Sc3HfCu8 (R3m) by r²SCAN -> volume of the conventional unit cell (hexagonal axes) 529.9 Å³, number of atoms in the cell 36
GeSb₂Se₂Te₂ (R3m, No. 160) by LDA -> volume of the conventional unit cell (hexagonal axes) 566.7 Å³, number of atoms in the cell 21, volume per atom 26.99 Å³
VAlB₄ (Immm, No. 71) by r²SCAN -> volume of the conventional unit cell 97.68 Å³, number of atoms in the cell 12, volume per atom 8.140 Å³
ordered W₀.₂Mo₀.₈ (I4/m, No. 87) by PET-OMat-S (machine-learned potential) -> volume of the conventional unit cell (10 atoms) 158.7 Å³, volume per atom 15.87 Å³
BaTiSi₃O₉ (P-6c2, No. 188) by r2SCAN, at 300 K with vibrations -> volume of the conventional unit cell (28 atoms) 378.6 Å³
K₃Hg₄F₁₂ (Im-3, No. 204) by r²SCAN -> volume of the conventional unit cell (38 atoms) 684.0 Å³
Sr₂RuNbO₆ (P4/mmm, No. 123) by PBEsol -> volume of the conventional unit cell (Z = 1) 124.2 Å³
ordered ZnS₀.₅Se₀.₅ (P3m1, No. 156) by LDA -> volume of the conventional unit cell 160.5 Å³, number of atoms in the cell 8
InGaS₂Te (Imm2, No. 44) by PET-MAD-S 1.6 (machine-learned potential) -> volume of the conventional unit cell 575.4 Å³, number of formula units Z 4
Bi2TaNbO8 (Pm) by SevenNet-0 (machine-learned potential) -> volume of the conventional unit cell 177.0 Å³, number of formula units Z 1
La₂NiPtGa₄Al₈ (I4/mmm, No. 139) by PBEsol -> volume of the conventional unit cell 580.2 Å³, number of formula units Z 2
Ta2CN (I41/amd) by PBEsol -> volume of the conventional unit cell 172.2 Å³, number of formula units Z 4
BaPd5 (P6/mmm) by r²SCAN -> volume of the conventional unit cell (Z = 1) 116.0 Å³
ordered MgZr₀.₅Ti₀.₅O₃ (I4mm, No. 107) by SevenNet-l3i5 (machine-learned potential) -> volume of the conventional unit cell 282.1 Å³, number of atoms in the cell 20, volume per atom 14.11 Å³
In₂GaAl₃Sb₆ (P-4m2, No. 115) by r²SCAN -> volume of the conventional unit cell (Z = 1) 373.8 Å³
H₂Cl₂O₅ (Cm, No. 8) by r2SCAN+D4 -> volume of the conventional unit cell 247.5 Å³, number of formula units Z 2, volume per atom 13.75 Å³